Simulation summary

Compound; Space group; System; Method; γ_surf [J/m²]
(21-30) Y3Zr3NiSb2 surface; P-62m; non-spin-polarized; PBEsol; 1.3
(110) Pd2AuBi surface; Fm-3m; film thickness 7.0 Å; r²SCAN; 0.8